Q: What does DFT-PBEsol give for trigonal ordered In₀.₅Al₀.₅P₀.₅As₀.₅ (P3m1) ((0001) in-plane biaxial strain of +0.75%)?
A: The bulk modulus B_0 is 66 GPa.

Q: What does DFT-PBEsol give for CaMg2 (P63/mmc)?
A: The bulk modulus B_0 is 32 GPa.
In the lab, it shows a bulk modulus of 31.4 GPa (Voigt average from measured stiffnesses).

Q: What does PET-OMAD-S (machine-learned potential) give for gamma-titanium aluminide (P4/mmm)?
A: The bulk modulus B_0 is 107 GPa.
As measured, TiAl (γ, P4/mmm) has a bulk modulus of 111 GPa.

Q: What does DFT-PBEsol give for Heusler MgNi₂In (Fm3̄m)?
A: The bulk modulus B_0 is 122 GPa.

Q: What does DFT-PBEsol give for rhombohedral TiCrC₂ (R3̄m)?
A: The bulk modulus B_0 is 309 GPa.

Task: estimate the r2SCAN+rVV10 result for KTiVO5 (P21/c).
Answer: bulk modulus B_0 40 GPa

Task: estimate the PET-OMAD-S (machine-learned potential) result for HfNbC2 (P-6m2).
Answer: bulk modulus B_0 233 GPa

Task: estimate the DFT-PBE result for rock-salt calcium sulfide (P = 2 GPa).
Answer: bulk modulus B_0 65 GPa
In the lab, CaS (Fm-3m) at ambient pressure shows a bulk modulus of 64 GPa.

Q: What does r2SCAN+U give for orthorhombic Cr₃BO₆ (Pnma)?
A: The bulk modulus B_0 is 219 GPa.

Q: What does PET-OMAD-S (machine-learned potential) give for zinc-blende InSb (F-43m)?
A: The bulk modulus B_0 is 49 GPa.
Experimentally, it has a bulk modulus of 46.6 GPa (293 K).

Q: What does GFN1-xTB (tight binding) give for tetragonal ordered Sn₀.₃₇₅Si₀.₆₂₅ (P4̄m2)?
A: The bulk modulus B_0 is 72 GPa.

Q: What does r2SCAN+rVV10 give for monoclinic Na₂V₄O₁₁ (C2/m)?
A: The bulk modulus B_0 is 77 GPa.

Q: What does DFT-r2SCAN give for orthorhombic ScMn₂Al₃ (Pmmm)?
A: The bulk modulus B_0 is 84 GPa.

Task: estimate the DFT-PBEsol result for ZrSiC2 (P3m1) (-3% biaxial strain in the (0001) plane).
Answer: bulk modulus B_0 184 GPa

Task: estimate the DFT-PBEsol result for tetragonal ScYN₂ (P4/nmm).
Answer: bulk modulus B_0 183 GPa

Q: What does DFT-PBEsol give for InBN2 (P-4m2)?
A: The bulk modulus B_0 is 219 GPa.